Computed values

vacancy-ordered double perovskite Cs2SnBr6 by MS-PBEl → cell volume V (Z = 4) 1517 Å³
CeSH (P63/mmc) by DFT (r2SCAN) → volume of the conventional unit cell (6 atoms) 103.6 Å³